formula  space group  case  method  remark  result
O₁₆Rh₅V₃  #65  double counting: following, bands: pbesol, kelvin: 600  PBEsol+DMFT at 600 K  -  minimum of the magnetic-ion character at the VBM and at the CBM (DMFT, 0 if gapless or if the gap is set by a wide band) 0.00 %
Br₄ClInK₄  #87  -  r²SCAN+rVV10  -  me* 0.73 m₀
Co₅Ni₄Pt₄  #87  -  r2SCAN meta-GGA  -  shear modulus of elasticity 94.0 GPa; modulus of elasticity in tension 248 GPa; Poisson's ratio 0.32; crystallographic density Dx 13.6 g cm⁻³; modulus of hydrostatic compression 226 GPa; Ranganathan–Ostoja-Starzewski anisotropy index 0.98
RuSbU  #189  Sb-121 Moessbauer spectrometry  r2SCAN meta-GGA  -  Sb isomer shift relative to InSb 1.67 mm/s; Sb quadrupole coupling constant -3.59 mm/s; Sb-site Vzz 8.19 ×10²¹ V/m²; quadrupole asymmetry parameter for antimony 0.57
Rh₂Si  #62  -  r2SCAN meta-GGA  -  vibrational free energy at 50 K 39 meV per atom; vibrational free energy at 100 K 37 meV per atom; vibrational free energy at 200 K 22 meV per atom; vibrational free energy at 298 K -2 meV per atom; vibrational free energy at 600 K -119 meV per atom; vibrational free energy at 1000 K -332 meV per atom
BaCrS₂(0 0 1) slab  #129  terminated by S over Ba  r2SCAN meta-GGA  -  work function φ 3.1 eV
Sc3RuPt2Ga3  P-62m  -  r2SCAN meta-GGA  -  mean atoms-in-molecules (AIM) basin volume for Sc 10.5 Å^3; mean atoms-in-molecules (AIM) basin volume for Ru 20.8 Å^3; mean atoms-in-molecules (AIM) basin volume for Pt 25.3 Å^3; mean atoms-in-molecules (AIM) basin volume for Ga 16.4 Å^3
Al₄Cu₄La₃  #217  same cell size and shape as La₃Cu₄Sn₄  DFT (PBEsol)  -  DOS near EF (about ±0.4 eV) 0.543 states/eV per atom
Al₄AuRhY₂  #38  -  r2SCAN meta-GGA  -  bulk modulus K 98 GPa
Ca₅Mg₄  #12  -  r2SCAN meta-GGA  -  stiffness coefficient c44 18.0 GPa; stiffness coefficient c55 15.9 GPa; stiffness coefficient c66 3.8 GPa; stiffness coefficient c15 -5.3 GPa; stiffness coefficient c25 -3.6 GPa; stiffness coefficient c35 9.7 GPa
CaLaPtZn  Amm2  -  PBEsol + SOC  -  ħω_p 3.0 eV; Fermi velocity vF (rms) 0.36 ×10⁶ m/s; DOS at EF summed over both spin channels 0.65 per eV per atom; electron–phonon mass-enhancement parameter λ 0.57; λtr 0.48; phonon energy at which the cumulative transport electron-phonon coupling reaches half its total 8.8 meV
KZnMnCl5  C2/c  -  r²SCAN+U+rVV10  -  electron effective mass me* at 7° from the (001) normal 0.50 m₀; conduction-band effective mass along b 0.51 m₀; electron mass 7° off the a-axis 0.67 m₀
GaInO₃  #36  -  r²SCAN+D3(BJ)  -  lowest ω_opt(Γ) (< 0 if imaginary) 73.01 cm^-1
HfSn2S5Se  Cm  -  DFT-LDA  -  calculated smallest direct gap 0.778 eV
beta-NaSn  -  -  r²SCAN + SOC  -  VB spin splitting 0.00 meV; k-linear spin-splitting coefficient of the valence band 0.00 eV Å; spin splitting of the conduction band 0.00 meV; conduction-band spin-splitting coefficient α 0.00 eV Å
Ag₂La₃Sn₄  #12  -  r2SCAN meta-GGA  -  average partial charge on lanthanum by Bader partitioning 1.42 e; average partial charge on silver by Bader partitioning -0.54 e; average partial charge on tin by Bader partitioning -0.79 e
CrNi₁₅Sb₄  #123  -  r2SCAN meta-GGA  the magnetic order is undecided  net spin moment 0.2 μ_B/atom
Au₂InSb  #187  -  r2SCAN meta-GGA  -  ε″ (interband, 3 eV) 9.7; ε″ (interband, 5 eV) 4.2
Ag₂Hf₃Mg₂  #65  -  r2SCAN meta-GGA  -  N(EF) including spin-orbit coupling 0.71 per eV per atom
Ag2CdSiSe4  I-42m  +0.5% uniaxial strain along [001]  HSE06 hybrid DFT  -  calculated E_gap 1.3 eV
CsNa₃O₁₂Pa₄  #204  -  r²SCAN shifted to the HSE06 gap  -  long-wavelength index of refraction 1.96; electronic part of the relative permittivity (εel) 3.85; real refractive index (589 nm) 2.00; Abbe number 35; direct-transition absorption onset at α = 1 × 10⁴ cm⁻¹ 5.37 eV; calculated optical absorption onset relative to Eg 0.38 eV
Cd₄HgSeTe₄(0 1 0) slab  #8  slab thickness = 6.8 Å  HSE06 hybrid DFT  -  average nearest-neighbor distance ⟨dNN⟩ 2.734 Å; z_max − z_min of the slab's atomic positions 5.024 Å; closest atom–atom distance 2.589 Å
Hf₃Rh₄V  #139  -  PBEsol+DMFT  -  largest paramagnetic-state d-shell local moment at long times 2.515 μ_B; instantaneous d-shell moment (maximum over sites) 2.863 μ_B
Tb₄Te₃Tl  #13  -  r²SCAN+rVV10  -  cell volume per atom 30 Å³ per atom
Ag₂Cs₂HfS₂Se₂  #5  -  rev-vdW-DF2  -  calculated E_gap 1.9 eV
antifluorite Cl₆K₂Pt  #225  -  r²SCAN+rVV10  -  potassium 3p occupation number per atom 6.0; centre of gravity of the occupied K 3p states with respect to the top of the valence band -11.57 eV; platinum 5d occupation number per atom 8.0; centre of gravity of the occupied Pt 5d states with respect to the top of the valence band -3.30 eV; chlorine 3p occupation number per atom 5.4; centre of gravity of the occupied Cl 3p states with respect to the top of the valence band -1.75 eV
AlCaZn₁₇  #160  -  r2SCAN meta-GGA  -  Ca 3d partial density of states at the Fermi level per eV per Ca atom 0.57; Zn 3d partial density of states at the Fermi level per eV per Zn atom 0.008; Al 3p partial density of states at the Fermi level per eV per Al atom 0.52
C₁₆H₁₁N₃PtS₄  #2  -  r²SCAN+rVV10  -  mean atoms-in-molecules (AIM) basin volume for Pt 21.8 Å^3; mean atoms-in-molecules (AIM) basin volume for C 10.5 Å^3; mean atoms-in-molecules (AIM) basin volume for N 12.8 Å^3; mean atoms-in-molecules (AIM) basin volume for H 6.0 Å^3; mean atoms-in-molecules (AIM) basin volume for S 26.0 Å^3
As₃Sc₄Se  #221  -  SevenNet-l3i5 (machine-learned potential)  without LO-TO splitting  highest phonon wavenumber at q = 0 (without LO–TO splitting) 212 cm^-1
Ba₄O₁₂TiZr₃  #107  -  r2SCAN meta-GGA  -  Δa/a (%) per 1% ΔV/V 0.29; Δc/c (%) per 1% ΔV/V 0.43
BaSrAs6  Cm  electrons  HSE06 + SOC  -  maximum S²σ/τ at 300 K 8.9 ×10¹⁰ W/(m K² s); maximum S²σ/τ at 600 K 27 ×10¹⁰ W/(m K² s); maximum S²σ/τ at 900 K 51 ×10¹⁰ W/(m K² s)
non-crystalline GeSeS (atomic ratio Ge:Se:S = 14:19:67)  -  -  r2SCAN meta-GGA  a learned potential made the glass  static relative permittivity εr 5.526